Simulation summary

Within Boltzmann equation in r²SCAN, monoclinic CsSeTe2TlZr in P21/c (temperature: 300) is found to have a ⟨Γ/ω⟩ (phonon BTE, r2SCAN, 300 K) of 10.22 %.